Task: estimate the DFT (r2SCAN) result for PdSe2 [C2/c].
Answer: unit cell volume (Z = 4) 252.1 Å³

Q: What does DFT (r2SCAN) give for A15 V3Co?
A: The cell volume V is 98.33 Å³ and the number of atoms in the cell is 8.

Q: What does DFT (PBE) give for AgAlCr4S8 [F-43m]?
A: The unit-cell volume is 1035 Å³, the number of atoms in the cell is 56 and the volume per atom is 18.47 Å³.

Q: What does Stillinger-Weber (force field) give for Cd2Hg2SeTe3 [Cm, No. 8]?
A: The unit cell volume is 516.6 Å³ and the number of formula units Z is 2.

Task: estimate the MACE-MPA-0+D3(BJ) (machine-learned potential) result for Hf2TiSnC4 [P3m1, No. 156].
Answer: unit cell volume (Z = 1) 117.9 Å³ and volume per atom 14.74 Å³

Task: estimate the rev-vdW-DF2 result for KCa2CuCl6 [R3, No. 146].
Answer: unit-cell volume (hexagonal axes) 801.0 Å³ and number of atoms in the cell 30

Task: estimate the SevenNet-l3i5 (machine-learned potential) result for indium suboxide [Pn-3m, No. 224].
Answer: cell volume V 122.6 Å³ and number of atoms in the cell 6

Q: What does optB88-vdW give for ZrGeTe4 [Cmc21, No. 36]?
A: The unit cell volume is 732.0 Å³ and the number of atoms in the cell is 24.

Task: estimate the DFT (PBEsol) result for MoNi2Al [P4/mmm, No. 123].
Answer: volume of the conventional unit cell 48.67 Å³ and number of atoms in the cell 4

Task: estimate the DFT (r2SCAN) result for Li4CuAs2 [R3m, No. 160].
Answer: unit-cell volume (hexagonal axes) 316.3 Å³ and number of atoms in the cell 21

Q: What does r2SCAN+rVV10 give for SrSn3I8 [R-3m]?
A: The conventional cell volume (hexagonal axes) is 1516 Å³ and the number of formula units Z is 3.

Q: What does DFT-LDA give for InAl4As4Sb [R3m]?
A: The unit cell volume (hexagonal axes, 30 atoms) is 734.7 Å³ and the volume per atom is 24.49 Å³.